Simulation summary

According to r²SCAN, SnGa2PdCa (I4mm, tetragonal) has a lowest optical phonon at the zone centre (negative if imaginary) of 72.38 cm⁻¹. At the r²SCAN+U level, CoNpF6 (R-3m) shows a sizes of spin moments (with spin-orbit coupling, Co) of 2.64 μB, a sizes of spin moments (with spin-orbit coupling, Np) of 2.48 μB and a net spin moment (with spin-orbit coupling) of 5.87 μB per formula unit. According to r²SCAN+U, Ce2RbO4 (Cmcm, orthorhombic) has a net moment of 0.14 μB per atom. At the r²SCAN level, Pd2NiSc4 (R-3m, rhombohedral) shows an interband ε2 (0.5 eV) of 64, an interband ε2 (0.75 eV) of 61, an interband ε2 (1 eV) of 37, an interband ε2 (1.25 eV) of 21, an interband ε2 (1.5 eV) of 15 and an interband ε2 (2 eV) of 9.2. At the r²SCAN+rVV10 level, InSiS3 (C2/m, monoclinic) (T = 600 K) shows a lattice thermal conductivity (b) of 2.9 W/(m K). At the r²SCAN level, RhNb2Te4 (C2/m, monoclinic) shows a states at Fermi level with spin-orbit coupling of 0.45 per eV per atom. According to PET-OMat-S (machine-learned potential), Sn substituting for In (4-fold site) in ScIn2S4 (Imma) (1 in 8) has a substitution energy of 0.30 eV. At the r²SCAN level, Ba4NaB3N6 (Im-3m, cubic) shows a mean phonon frequency (Na) of 174 cm-1, a mean phonon frequency (Ba) of 90 cm-1, a mean phonon frequency (B) of 752 cm-1 and a mean phonon frequency (N) of 457 cm-1. According to r²SCAN+rVV10, boehmite (AlO2H) (Cmc21, orthorhombic) has an elastic constant (C44) of 115 GPa, an elastic constant (C55) of 140 GPa and an elastic constant (C66) of 20.2 GPa. At the r²SCAN level, ordered MgSe0.5S0.5 (I-42d, tetragonal) (T = 300 K) shows a lattice thermal conductivity of 14 W/(m K), an isotopically pure lattice thermal conductivity of 15 W/(m K), a lattice thermal conductivity in 100 nm grains of 6.9 W/(m K), a lattice thermal diffusivity of 9.3 mm²/s, an isochoric heat capacity of 1.52 MJ/(m³ K) and a heat capacity weighted anharmonic linewidth percent of frequency of 0.71. At the r²SCAN with HSE06 band edges level, interstitial Rh in Ba4RhSbO8 (Cmmm) (remark: further charges may be stable) shows a zero phonon line (electron capture at charge +2) of 1.11 eV, a relaxation energy (electron capture at charge +2) of 0.54 eV, a mean phonon energy (electron capture at charge +2) of 57 meV, a lower bound on the Huang Rhys factor (electron capture at charge +2) of 9.4, a classical barrier to nonradiative capture (electron capture at charge +2) of 0.15 eV and an emission peak if radiative (electron capture at charge +2) of 0.57 eV. According to r²SCAN+rVV10, Th(C2O4)2·2H2O (C2/c, monoclinic) has a mean Bader basin volume (Th) of 16.5 Å³, a mean Bader basin volume (H) of 1.8 Å³, a mean Bader basin volume (C) of 5.1 Å³ and a mean Bader basin volume (O) of 15.7 Å³. At the SevenNet-0 (machine-learned potential) level, ZnPt6W (P4/mmm, tetragonal) shows a lowest optical phonon at the zone centre (negative if imaginary) of 57.88 cm⁻¹. At the r²SCAN with spin–orbit coupling level, Co2FeMn (P4/mmm, tetragonal) shows an orbital moments (spins along c, Co) of 0.054 μB and an orbital moments (spins along a, Co) of 0.054 μB. According to r²SCAN shifted to the HSE06 gap, Ta2CaO6 (P-31m, trigonal) has an onset of direct absorption at 1 per μm of 5.91 eV, a calculated onset above band gap of 0.05 eV, an onset of direct absorption at 10 per μm of 6.15 eV, a direct absorption at 589 nm of 0.00 per μm and an efficiency of an ideal solar cell 0.5 μm thick by direct absorption of 0.0 %. According to PBEsol, CdZrMg (P4/nmm, tetragonal) has a volume of 21.1 Å³ per atom. At the r²SCAN level, Co5MoTi6 (Cmmm, orthorhombic) shows a nearest neighbours (Ti–Co) of 2.57 Å and a nearest neighbours (Ti–Mo) of 2.62 Å. At the r²SCAN level, Al2La3Ge4 (C2/m, monoclinic) shows an absorption of a small sphere in water (400 to 700 nm) of 13 μm²/μm³ and an absorption of a small sphere in water (700 to 1350 nm) of 5.2 μm²/μm³. According to r²SCAN with HSE06 band edges, an Er-on-K antisite defect in ScEr3K4O8 (R-3m, rhombohedral) (3a position with (x, y, z) = (0, 0, 0)) (remark: further charges may be stable) has a unpaired electrons outside 4f shells (charge +2) of 0.00 and a unpaired electrons outside 4f shells (charge +1) of 1. At the r²SCAN level, MgRh (R-3m, rhombohedral) shows a density of states within about 0.4 eV of the Fermi level of 0.649 states/eV per atom, a shear modulus (Hill average) of 67.27 GPa, a Young's modulus (Hill average) of 172.1 GPa, an elastic constant C11 of 225.9 GPa, an elastic constant C12 of 87.03 GPa and an elastic constant C13 of 76.78 GPa. At the r²SCAN level, SnInZr4C2 (P-6m2, hexagonal) shows a superconducting temperature at other mu star (0.10) of 0.00 K and a superconducting temperature at other mu star (0.16) of 0.00 K. According to r²SCAN+U, RaMnPO4F2 (P21/c, monoclinic) has a sizes of spin moments (with spin-orbit coupling, Mn) of 3.34 μB. According to HSE06, rock-salt PbSe (Fm-3m) has a calculated least direct gap of 0.72 eV, a calculated band gap with spin-orbit coupling of 0.15 eV and a calculated least direct gap with spin-orbit coupling of 0.15 eV. When PbSe (Fm-3m) is measured, the smallest direct gap is 0.29 eV (rocksalt, 300 K) and the band gap is 0.27 eV (cubic, 300 K). At the r²SCAN+rVV10 level, InBaRbAs2 (C2/m, monoclinic) shows a field gradient Vzz (Rb) of -5.43 ×10²¹ V/m², a field gradient's asymmetry (Rb) of 0.67, a quadrupole coupling size (Rb) of 17.5 MHz, a highest NQR line (Rb) of 9.41 MHz, a field gradient Vzz (Ba) of 13.5 ×10²¹ V/m² and a field gradient's asymmetry (Ba) of 0.20.